{"formula": "orthorhombic CaAu2Ga", "sg": "No. 62", "xc": "r2SCAN", "volume of the conventional unit cell [Å³]": 325.0, "number of formula units Z": 4}
{"formula": "rhombohedral Ti5C4N", "sg": "No. 166", "xc": "r2SCAN+rVV10", "cell volume (hexagonal axes, 30 atoms) [Å³]": 298.5}
{"formula": "MgBe2H6", "sg": "F222", "xc": "r2SCAN", "volume of the unit cell (36 atoms) [Å³]": 432.4}
{"formula": "CdGa2Se4", "sg": "Fd-3m", "xc": "SevenNet-l3i5 (machine-learned potential)", "unit-cell volume [Å³]": 1368, "number of formula units Z": 8}
{"formula": "rhombohedral RbTl2LaI6", "sg": "No. 146", "xc": "r2SCAN+rVV10", "unit cell volume (hexagonal axes, 30 atoms) [Å³]": 1451}
{"formula": "hexagonal VRh3", "sg": "No. 194", "xc": "PBEsol", "unit cell volume (8 atoms) [Å³]": 105.7}
{"formula": "rhombohedral ordered Ga0.75Al0.25As", "sg": "No. 160", "xc": "PBEsol", "unit cell volume (hexagonal axes) [Å³]": 545.9, "number of atoms in the cell": 24, "volume per atom [Å³]": 22.75}
{"formula": "CrRu5Si4", "sg": "P4/mmm", "xc": "r2SCAN", "remark": "not the ground state", "volume of the unit cell [Å³]": 125.7, "number of atoms in the cell": 10}
{"formula": "triclinic ordered CuInS0.5TeSe0.5", "sg": "No. 1", "xc": "PBEsol", "volume of the unit cell (8 atoms) [Å³]": 205.7}
{"formula": "hexagonal HfTaNi6", "sg": "No. 187", "xc": "r2SCAN", "cell volume V [Å³]": 98.08, "number of formula units Z": 1}
{"formula": "EuInI3", "sg": "Cmcm", "xc": "r2SCAN+rVV10", "unit cell volume (Z = 4) [Å³]": 818.4, "volume per atom [Å³]": 40.92}
{"formula": "hexagonal Zr3Ir2PtZn3", "sg": "No. 189", "xc": "r2SCAN", "volume of the conventional unit cell [Å³]": 153.9, "number of formula units Z": 1}